With HSE06+D3, we obtain for monoclinic Cu2GeS3 (Cc) a total spin moment of 0.00 μB/formula unit.
Calculations on RbTiOSe (Pmm2) with DFT-PBE (remark: another spin order may be lower) yield a total spin moment of 1.0 μB/formula unit.
With rev-vdW-DF2, we obtain for Na$_{2}$RuBr$_{6}$ (R$\bar{3}$) (remark: another spin order may be lower) a total spin moment of 2.00 μB/formula unit.
Calculations on Tl2UCl5F (Cm) with r²SCAN+rVV10 yield a total spin moment of 2.00 μB/formula unit.
Calculations on W$_{6}$Mo$_{5}$Mn (P$\bar{1}$) with DFT (r2SCAN) yield a total spin moment of 0.00 μB/formula unit.
Calculations on Mg$_{3}$ScN$_{3}$ (R$\bar{3}$) with DFT (r2SCAN) yield a total spin moment of 0.00 μB/formula unit.
Calculations on WFeB (Fmmm) with DFT (r2SCAN) yield a total spin moment of 0.00 μB/formula unit.
With r²SCAN+SOC, we obtain for L10 FePt (P4/mmm) a total spin moment of 3.53 μB/formula unit.
With DFT (r2SCAN), we obtain for BaSrInTaO$_{6}$ (I$\bar{4}$) a total spin moment of 0.00 μB/formula unit.
Calculations on cotunnite-type CaH$_{2}$ (Pnma) with DFT (r2SCAN) yield a total spin moment of 0.00 μB/formula unit.
With hybrid DFT (HSE06), we obtain for Co$_{3}$Pt$_{2}$Pd$_{5}$ (P4/mmm) (remark: another spin order may be lower) a total spin moment of 8.57 μB/formula unit.
With r²SCAN+rVV10, we obtain for Tl$_{2}$Cr$_{2}$SiTe$_{6}$ (C2/m) a total spin moment of 0.00 μB/formula unit.